First-principles data

BiMn6O8(PO4) (F-43m); r2SCAN+U; absorption cross section per unit volume of a small sphere in water from 400 to 700 nm: 8.0 μm²/μm³; absorption cross section per unit volume of a small sphere in water from 700 to 1350 nm: 5.5 μm²/μm³